GaTi3B (space group Pm-3m) by hybrid DFT (HSE06) => longitudinal wave speed cL in a polycrystal 7.740 km/s, aggregate shear-wave velocity VS 4.794 km/s, Debye temperature derived from elastic moduli 638.1 K
AgCuHgSnSe4 (space group I-4) by r2SCAN+rVV10 => V/N 25.9 Å³/atom
Cu2SrTe2 (space group P-3m1) by DFT (r2SCAN) => ΔHf -0.78 eV/atom
RuGe2 (space group C2/m), +1% uniaxial strain along [100], other dimensions held by PET-MAD-S 1.6 (machine-learned potential) => softest optical mode frequency at q = 0 (negative if unstable) 102.7 1/cm
PuRb3O4 (space group P2/c) by r2SCAN+U => number of electrons in occupied 4p states per Rb atom 5.9, occupied Rb 4p band center relative to the valence band maximum -10.68 eV, number of electrons in occupied 6d states per Pu atom 1.6, occupied Pu 6d band center relative to the valence band maximum -2.92 eV, number of electrons in occupied 5f states per Pu atom 4.7, occupied Pu 5f band center relative to the valence band maximum -1.64 eV
Co8Cr (space group I4/mmm) by MEAM (force field) => Voigt–Reuss–Hill shear modulus 77.55 GPa, isotropic Young's modulus in the Voigt–Reuss–Hill (VRH) scheme 205.5 GPa, c11 306.9 GPa, c12 128.7 GPa, c13 152.2 GPa, c33 279.1 GPa
zinc-blende beryllium sulfide by DFT (r2SCAN) => effective e33 along the optimum direction 0.28 C m⁻², maximum d33 over all directions 1.6 pC/N, largest shear component of the piezoelectric strain tensor 2.7 pC/N, abs(dh) 0.0 pC/N, max. longitudinal piezo voltage constant g 25.0 mV m/N, highest electromechanical coupling constant K² (thickness mode) 0.6 %
C18H12N2O2 (space group P-1) by r2SCAN+rVV10 => number of electrons in occupied 2p states per C atom 2.8, occupied C 2p band center relative to the valence band maximum -4.84 eV, number of electrons in occupied 1s states per H atom 0.7, occupied H 1s band center relative to the valence band maximum -5.89 eV, number of electrons in occupied 2p states per O atom 4.0, occupied O 2p band center relative to the valence band maximum -5.59 eV
SrAg4Al6 (space group P-6m2) by DFT (r2SCAN) (remark: metallic, and in good metals electrons carry most of the heat) => ratio of bulk to shear moduli (K/G) 2.66, P-wave velocity VP 4.74 km/s, transverse sound velocity 2.37 km/s, Debye-averaged speed of sound 2.66 km/s, θD 298 K, minimum phonon thermal conductivity 0.75 W m-1 K-1
AuAgO2 (space group P2_1/c) by r2SCAN + SOC (remark: The undoped crystal's own electrons and holes change the coefficient by 10 μV/K or more up to 10¹⁹ per cm³ at 900 K, and the second set's often at heavier doping and lower temperature too. Those values, of which some even have their sign reversed, hang on the gap, and on giving electrons and holes the same relaxation time. r2SCAN usually makes a gap too narrow. HSE06 gives these bands a gap of 1.85 eV) => Seebeck coefficient at zero doping and 600 K with 1/τ(E) ∝ DOS(E) -214 μV/K, Seebeck coefficient at zero doping and 900 K with 1/τ(E) ∝ DOS(E) -263 μV/K
Cr2SeSI2 (space group P21/m) by r2SCAN+rVV10 => ΔHf -0.80 eV/atom
KMnP2O8 (space group P-1) by r2SCAN + SOC => total spin magnetisation (μ₀M_spin) 0.16 T
Co2LaAs2 (space group P4/nmm) by DFT (r2SCAN) => unscreened intraband plasma energy 3.64 eV, minimum principal-axis bare plasma energy ħω_p,min 2.16 eV, ħω of the lowest plasmon 16.35 eV, solar-weighted absorptance of an optically thick sample 50 %, fraction of daylight transmitted by a 10-nm-thick film 35 %, width of the hyperbolic region 0.00 eV
P42/mnm TiO2(100) on P-31m BaSb2O6(11-20) by r2SCAN+rVV10 => interface separation energy 0.970 J m⁻², minimum atom–atom distance between film and substrate 1.95 Å, dipole potential step across the interface 1.49 eV
VLiI4 (space group P-1) by hybrid DFT (HSE06) => largest absolute integrated magnetization in any V atomic sphere 2.00 μ_B
BiPbRbBr6 (space group P-31c) by r2SCAN+rVV10 shifted to the HSE06 gap => refractive index in the long-wavelength limit 2.01, ε_inf 4.04, real part of the complex refractive index at 589 nm 2.10, static electronic birefringence 0.019, birefringence at 589 nm 0.025, νd 15
NaCaPuCl6 (space group P-31c) by r2SCAN+rVV10 => magnitude of the Pu spin magnetic moment with spin-orbit coupling 4.55 μ_B, net spin magnetic moment including spin–orbit interaction 4.86 μB per formula unit
NiFeCo2 (space group Pmm2) by MEAM (force field) => V/N 11.3 Å³/atom
Rh4Ni3Si (space group I4/mmm) by DFT (r2SCAN) => optical reflectivity R at 450 nm 62 %, optical reflectivity R at 550 nm 61 %, optical reflectivity R at 633 nm 64 %, optical reflectivity R at 650 nm 64 %
InSc3Li4S8 (space group R-3m) by hybrid DFT (HSE06) => computed Eg^SOC 2.28 eV
RhGe2 (space group C2/m) by DFT (r2SCAN) => real part of the dielectric constant at a wavelength of 633 nm 13, Im(ε) at 633 nm 25
Sc5HfC4 (space group C2/m) by DFT (r2SCAN) => shear modulus G 87.9 GPa, elastic modulus 212 GPa, Poisson's ratio 0.20, mass density 4.82 g cm⁻³, bulk modulus −V(∂P/∂V) 118 GPa, universal elastic anisotropy index 0.16
Hf7SiO16 (space group P1) by PBE0 => magnetic moment 0.00 Bohr magnetons per atom
Pd2B (space group Pnnm), at 600 K by DFT (r2SCAN) (remark: metallic, and in good metals electrons carry most of the heat; by r2SCAN, their part is 65 W/(m K) at 300 K; the lattice part leaves out scattering by electrons, so may be too high) => lattice thermal conductivity along the a axis 1.9 W m-1 K-1, κL along b 2.1 W m-1 K-1, phonon thermal conductivity parallel to c 2.4 W m-1 K-1